{"compound": "Hf3Sc3Ru4Ga2", "space_group": "I4/mmm", "method": "r2SCAN+D3(BJ)", "formation energy [eV per atom]": -0.76}
{"compound": "Ba3Al2In4", "space_group": "C2/m", "method": "AM05", "remark": "doubtful: it includes the strain energy of another functional's geometry", "formation energy [eV per atom]": -0.41}